Simulation summary

GAM gives CaCu2Al3 (space group P6/mmm) a conventional cell volume of 100.8 Å³, a number of formula units Z of 1 and a volume per atom of 16.80 Å³.
r2SCAN+rVV10 gives ZrOSe (space group Pnma) a unit cell volume (Z = 4) of 218.9 Å³.
PET-OMAD-S (machine-learned potential) gives BeCd3Te3Se (space group R3m) a volume of the unit cell (hexagonal axes) of 701.6 Å³, a number of formula units Z of 3 and a volume per atom of 29.23 Å³.
r2SCAN gives CdHg3PbSe5 (space group Imm2) a unit-cell volume (20 atoms) of 627.6 Å³ and a volume per atom of 31.38 Å³.
Tersoff (force field) gives beta-beryllium oxide a unit cell volume (Z = 4) of 63.47 Å³.
r2SCAN predicts that Hf2NbPt (space group P4/mmm) has a volume of the conventional unit cell (Z = 1) of 75.20 Å³.
r2SCAN predicts that Pt3Al (space group I4/mcm) has a cell volume V of 236.0 Å³ and a number of atoms in the cell of 16.
r2SCAN gives Ti3Zn2Al4 (space group C2/m) a conventional cell volume (Z = 2) of 278.8 Å³ and a volume per atom of 15.49 Å³.
r2SCAN gives AgCoS2 (space group R-3m) a volume of the conventional unit cell (hexagonal axes, 12 atoms) of 205.9 Å³.
PBEsol gives YScTaNbO8 (space group P2) a conventional cell volume (12 atoms) of 143.6 Å³ and a volume per atom of 11.96 Å³.
PBEsol gives Sn2PbS2I2 (space group C2/m) a cell volume V of 464.7 Å³, a number of formula units Z of 2 and a volume per atom of 33.20 Å³.
PBEsol predicts that Cu3TaSe3S (space group R3m) has a volume of the conventional unit cell (hexagonal axes, 24 atoms) of 515.4 Å³.
r2SCAN predicts that Rh2InSi (space group Pmmn) has a unit cell volume (8 atoms) of 131.4 Å³ and a volume per atom of 16.43 Å³.
r2SCAN+rVV10 predicts that LiInSiTeSe3 (space group P1) has a conventional cell volume of 187.4 Å³, a number of atoms in the cell of 7 and a volume per atom of 26.77 Å³.
r2SCAN+U predicts that Ac2NiMnO6 (space group I4/m) has a volume of the unit cell (Z = 2) of 243.0 Å³.
PBE gives SnGeGaSb3Te8 (space group Pm) a unit cell volume of 429.3 Å³ and a number of formula units Z of 1.